compound & symmetry & theory & nearest-neighbour Cd–F distance [Å] & nearest-neighbour Cs–F distance [Å] & nearest-neighbour Tl–F distance [Å] \\
\hline
Cs2TlCd2F7 & I4/mmm & r²SCAN & 2.20 & 2.99 & 3.09 \\